DFT results

* ScHf2Zn (I4/mmm, #139): r2SCAN ΔE_hull 68 meV per atom, atomisation energy per atom 4.69 eV/atom, electronic density of states at the Fermi level N(EF) 0.81 per eV per atom, γ_bare 7.64 mJ/(mol K²), density 9.49 g/cm^3, ΔHf (incl. SOC) -0.137 eV/atom
* FeNb4Se8 (P63/mmc, #194): r2SCAN ΔE_hull 0.0 meV per atom, atomisation energy per atom 4.85 eV/atom, electronic density of states at the Fermi level N(EF) 0.41 per eV per atom, γ_bare 12.5 mJ/(mol K²), density 6.49 g/cm^3